Computed values

| Compound | Symmetry | Case | Functional | Remark | Result | expt. |
|---|---|---|---|---|---|---|
| NiLaSb2 | No. 129 | Sb(Ni)[0] defect, relative to the pure elements, supercell of 32 atoms | HSE06 hybrid DFT | doubtful: it includes the strain energy of another functional's geometry | defect formation energy 2.19 eV | - |
| LaYAl | I4mm | - | r2SCAN meta-GGA | - | bare plasma frequency ω_pl 3.05 eV; v_F,rms 3.92 ×10⁵ m/s; ρ_0λ product 21.9 ×10⁻¹⁶ Ω m²; min. plasma freq. 2.40 eV; largest principal plasma frequency 3.33 eV; product of bulk resistivity and mean free path (ρ_0λ) along the optimal axis 19.0 ×10⁻¹⁶ Ω m² | - |
| AlInN2 | No. 156 | [1-100] axis strained by +1.6%, remaining dimensions unchanged | HSE06 hybrid DFT | - | computed band gap 2.03 eV | Al0.5In0.5N (alloy, wurtzite, P63mc): optical gap 2.56 eV (film, sputtered on sapphire, degenerate n-type 10^20-10^21 cm-3, Burstein-Moss shifted) |
| CuAg2Zn4 | C2/m | - | r2SCAN meta-GGA | - | CIELAB lightness 92; a* -2; CIELAB b* 6; CIELAB chroma C* 6 | - |
| CuAl0.875Ga0.125S2 | I-42d | random alloy | r2SCAN meta-GGA | - | atomic volume 18.4 Å3/atom | - |
| VAuAl | P4/nmm | (101) surface, ending in Al over V | r2SCAN meta-GGA | - | surface formation energy 1.69 J m-2 | - |
| LiH2PO4 | Pna21 | - | r2SCAN meta-GGA | - | rms displacement of P along the a axis at 298 K 0.104 Å; rms displacement of P along the b axis at 298 K 0.096 Å; root-mean-square displacement of phosphorus along the c axis at 298 K 0.095 Å; rms displacement of O along the a axis at 298 K 0.131 Å; rms displacement of O along the b axis at 298 K 0.118 Å; root-mean-square displacement of oxygen along the c axis at 298 K 0.121 Å | - |
| MnSr2O2F2 | No. 139 | - | HSE06 hybrid DFT | not the ground state | atomic volume 14.5 Å3/atom | - |
| LaBa3O4 | No. 12 | - | WC | - | ΔE_f -2.88 eV per atom | - |
| Amm2 BaTiO3(100) on I4/mmm OsAl2(001) | - | - | r²SCAN+rVV10 with HSE06 band edges | - | valence-band edge of BaTiO3 above that of OsAl2 -2.91 eV; conduction-band edge of BaTiO3 above that of OsAl2 -0.43 eV | - |
| Sc2MgCBi | No. 123 | - | r2SCAN meta-GGA | - | compression modulus 93 GPa | - |
| In4NiCa | No. 63 | - | r2SCAN meta-GGA | - | 450 nm reflectance 62 %; 550 nm reflectance 64 %; 633 nm reflectance 66 %; 650 nm reflectance 67 % | - |